DFT results

PBEsol+DMFT gives PbCa2CuSi2O8 [P-3m1] a largest persistent d-electron local moment in the paramagnet of 0.921 Bohr magnetons and a maximum equal-time d-shell moment of 0.963 Bohr magnetons.
DFT (r2SCAN) gives Mg2TaNi3Sb3 [Cc] an elastic stiffness C46 of -1.0 GPa.
a dielectric-dependent hybrid+SOC predicts that KNbO3/NaTaO3 on SrTiO3(001) (remark: this method failed a lab check: barrier for electrons) has a conduction band discontinuity ΔE_c (positive if higher in the second layer) of 1.130 eV.
DFT (r2SCAN) gives tetragonal TiPd6In [P4/mmm] (remark: metallic, and in good metals electrons carry most of the heat) an electron thermal conductivity k_e at 300 K (WF law) of 47 W m⁻¹ K⁻¹, a K/μ of 2.65, a longitudinal wave velocity of 4.94 km s⁻¹, a shear-wave speed c_s of 2.47 km s⁻¹, a mean sound velocity v_m of 2.77 km s⁻¹, a θ_Debye of 332 K and a κ_min of 0.89 W m⁻¹ K⁻¹.
DFT (r2SCAN) gives Mn2Fe2Co2GaAl [P-4m2] a normalized volume derivative of the magnetic moment, (V/M)(dM/dV) of 1.48 and a bulk modulus of 130 GPa.
DFT (r2SCAN) predicts that trigonal CdSnTeO6 [P321] has a Bader partial charge averaged over Cd sites of 1.43 e, a Bader partial charge averaged over Sn sites of 2.61 e, a Bader partial charge averaged over Te sites of 3.45 e and a Bader partial charge averaged over O sites of -1.25 e.
r2SCAN+rVV10 predicts that monoclinic K2U2VSe6 [C2/m] has an occupied V 3d band center relative to the valence band maximum of -1.41 eV, a per-atom electron population of the occupied Se(4p) states of 4.6 and an occupied Se 4p band center relative to the valence band maximum of -2.95 eV.
r2SCAN+D3(BJ)-ATM+SOC predicts that tetragonal Ta3VW4 [P4/mmm] has a near-Fermi-level density of states (DOS, window half-width ≈ 0.2 eV) of 0.758 states/eV per atom.
DFT (r2SCAN) gives a (01-12)-oriented rhombohedral NiCu surface [R-3m] (terminated by 0.5 Cu (out of NiCu), with NiCu0.5 (out of NiCu) and NiCu beneath) a surface energy per unit area of 2.15 J/m².
r2SCAN with HSE06 band edges gives Al_Si in monoclinic SrSi7N10 [Pc] (Wyckoff position 2a at (0.1, 0.38, 0.36), chemical potentials most favourable to the defect) (remark: further charges may be stable) an E_form (E_F at midgap) of 0.40 eV.
hybrid DFT (HSE06) predicts that tetragonal YbOBr (ytterbium oxybromide) [P4/nmm] has a computed E_g of 3.61 eV.
DFT (r2SCAN) predicts that tetragonal MgAu14Ga [P4/mmm] has an Au 5d partial density of states at the Fermi level per eV per Au atom of 0.11, a Ga 4s partial density of states at the Fermi level per eV per Ga atom of 0.15 and a Ga 4p partial density of states at the Fermi level per eV per Ga atom of 0.54.
r2SCAN+rVV10 gives monoclinic CsPbHgBr3 [C2/m] a Cs-site V_zz of 1.46 ×10²¹ V/m², a cesium electric field gradient (EFG) asymmetry parameter of 0.63, an abs(C_Q) for Cs of 0.121 MHz, a highest nuclear quadrupole resonance frequency of cesium of 0.025 MHz, a Pb-site V_zz of -14.1 ×10²¹ V/m² and a lead electric field gradient (EFG) asymmetry parameter of 0.03.
DFT (r2SCAN) predicts that CaPdIrO6 [P-31c] has an effective mass of electrons in the (001) plane of 26 m_0.
r2SCAN+rVV10 shifted to the HSE06 gap predicts that C10H7ClN4 [P-1] has a refractive index at 589 nm in a direction 10° from the a axis of 1.55, a n (λ = 589 nm, E at 36° to b) of 2.07 and a n (λ = 589 nm, E at 17° to c) of 2.35.
DFT (r2SCAN) predicts that monoclinic Ca2SnF8 [C2/m] ([010]–[001] shear strain: +2.25%) (remark: without LO-TO splitting) has a maximum zone-center phonon frequency (no LO-TO splitting) of 626 cm^-1.
r2SCAN with HSE06 band edges gives Ni_Li in monoclinic Li3SbO4 (lithium orthoantimonate) [P2/c] (Wyckoff position 2e (0, 0.65, 0.25), at the chemical potential limit most favorable to the defect) (remark: further charges may be stable) an E_form (E_F at midgap) of -0.11 eV.
PET-OMAD-S (machine-learned potential) gives trigonal InGaP2 [P3m1] ((0001) in-plane biaxial strain of -4.5%, no out-of-plane cell relaxation) a strain energy E_s of 53.05 meV per atom and an average in-plane stress (tensile positive) of -9.123 GPa.
r2SCAN+rVV10 gives trigonal SrCaNi3 [P3m1] a CIE L* of 75, a CIELAB a* of 5, a CIE b* of 2 and a C* of 5.
r2SCAN+U+rVV10 gives Tl6Fe3Br14 [P1] a net spin magnetisation including spin-orbit coupling of 4.00 μB per formula unit.
DFT (r2SCAN) predicts that BaSrIn2 [P4/mmm] has a bulk modulus K of 28 GPa.
DFT (r2SCAN) gives tetragonal PuOSe [P4/nmm] (remark: has imaginary modes; may be too low, without LO-TO splitting) a high-frequency edge of the phonon DOS of 501 cm^-1.
DFT (r2SCAN) gives orthorhombic SrVO3Cl [Pnma] an elastic stiffness C11 of 106 GPa, an elastic stiffness C12 of 25.7 GPa, an elastic stiffness C13 of 36.6 GPa, an elastic stiffness C22 of 189 GPa, an elastic stiffness C23 of 37.4 GPa and an elastic stiffness C33 of 107 GPa.
rSCAN predicts that trigonal Ru3Sb2 [P-3m1] has a near-Fermi-level density of states (DOS, window half-width ≈ 0.2 eV) of 0.702 states/eV per atom.
DFT (r2SCAN) gives tetragonal CoIr2Pt [P4mm] a nearest-neighbour Co–Ir distance of 2.62 Å, a nearest-neighbour Co–Pt distance of 2.65 Å and a smallest iridium–iridium separation d_min of 2.68 Å.
DFT (r2SCAN) predicts that orthorhombic La3Pd4Al4 [Immm] has a bulk modulus K of 93 GPa.
r2SCAN+D3(BJ)-ATM predicts that a nanosheet of rhombohedral Na2ZrCl6 (sodium hexachlorozirconate) [R-3] (thickness of 3 layers) has a cleaving energy of 0.15 J/m².
DFT (r2SCAN) gives a (010)-oriented orthorhombic CsTlHg2Se4 surface [I222] a surface energy per unit area of 0.13 J/m².
DFT (r2SCAN) gives monoclinic Ir4Cd4AlB [C2/m] an average distance from the Cd site to its 9 nearest neighbors of 2.935 Å.
an estimate of Ce³⁺'s light (r2SCAN+U ΔSCF and a learned potential's force constants) predicts that triclinic Li8Sr3Ca3Si4N12 [P1] has an estimated Ce³⁺ Stokes shift of 0.34 eV and an estimated bandwidth of each component of the Ce³⁺ emission doublet at 300 K of 247 meV.
DFT (r2SCAN) predicts that tetragonal Li2AmSiO4 [I-42m] has a density-of-states mass of conduction electrons of 0.32 m_0, a conduction band effective density of states N_c at 300 K of 4.6e+18 cm⁻³, a splitting between the lowest CB and the next like-spin CB of 0.55 eV, an exchange splitting between the conduction band minima of the two spin channels of 0.15 eV, an effective mass of a hole (m*_h) of 26 m_0 and a m_dh* of 26 m_0.
Meep, on r2SCAN with the gap of HSE06 gives Na2PdS2 [Cmc21] a WGP extinction ratio at 193 nm of 26.3 dB and a wire grid polarizer transmission (193 nm) of 28 %.